Calculated properties

Formula & Symmetry & Case & Functional & Result \\
\hline
In2 Mg1 S2 Se2 & P2/m & - & r²SCAN+rVV10 & bulk modulus B0 57 GPa \\
Ba1 Li2 O4 Si1 & P6_3cm & - & DFT (r2SCAN) & ν of the strongest IR band 895 1/cm; intensity of the strongest IR band 1065 km/mol; summed IR intensity ΣI_IR 4515 km/mol; ωLO,max 988 1/cm \\
TaMo4Se10 (tantalum molybdenum selenide) & P1 & freestanding sheet, 1L & HSE06+D3(BJ) & vacuum work function 5.7 eV \\
Bi2OsO6 (bismuth osmium oxide) & P-1 & - & DFT (r2SCAN) & distance between the nearest osmium and oxygen atoms 1.88 Å; distance between the nearest bismuth and oxygen atoms 2.22 Å \\